With MACE-MPA-0 (machine-learned potential), we obtain for CuPt-type Ga0.5In0.5As a conventional cell volume (hexagonal axes, 12 atoms) of 321.9 Å³ and a volume per atom of 26.83 Å³. Calculations on pyrochlore Zr2Lu2O7 with MACE-MPA-0 (machine-learned potential) yield a volume of the unit cell of 1143 Å³ and a number of atoms in the cell of 88. Calculations on Ni2LaP2 (space group No. 139) with r²SCAN yield a unit cell volume (Z = 2) of 160.8 Å³. Calculations on AlFeLiH6 (space group No. 159) with r²SCAN yield a cell volume V (18 atoms) of 138.8 Å³. With r²SCAN, we obtain for In2Ni2Na (space group No. 12) a unit cell volume of 198.0 Å³, a number of atoms in the cell of 10 and a volume per atom of 19.80 Å³. Calculations on InBa6N (space group No. 12) with r2SCAN+rVV10 yield a cell volume V (16 atoms) of 675.0 Å³. With r²SCAN, we obtain for Re2MgBa3O9 (space group No. 164) a volume of the unit cell (15 atoms) of 197.8 Å³ and a volume per atom of 13.19 Å³. Calculations on Al4CON2 (space group No. 31) with r²SCAN yield a cell volume V (Z = 2) of 172.2 Å³ and a volume per atom of 10.76 Å³. Calculations on TlAlPAs (space group R3m) with LC-ωPBE yield a volume of the unit cell (hexagonal axes) of 570.1 Å³ and a number of formula units Z of 6. With GGA-PBEsol, we obtain for GaFe4Ge3 (space group No. 146) a cell volume V (hexagonal axes, Z = 3) of 294.0 Å³ and a volume per atom of 12.25 Å³. Calculations on AlPd4U (space group No. 216) with rVV10 yield a cell volume of 430.4 Å³, a number of atoms in the cell of 24 and a volume per atom of 17.93 Å³. With EAM (force field), we obtain for AgPd2Ti2 (space group No. 127) a conventional cell volume (10 atoms) of 177.0 Å³ and a volume per atom of 17.70 Å³. With LDA, we obtain for TiSiTe2 (space group No. 25) a unit cell volume (Z = 1) of 96.15 Å³. With r²SCAN, we obtain for zinc-blende ZnS (space group F-43m) a unit-cell volume of 155.6 Å³ and a number of formula units Z of 4. With GGA-PBEsol, we obtain for praseodymium monoarsenide (PrAs) (space group No. 225) a unit cell volume (8 atoms) of 216.2 Å³. With r2SCAN+rVV10, we obtain for Cd2RbCsSb2 (space group No. 99) a conventional cell volume of 210.3 Å³ and a number of formula units Z of 1.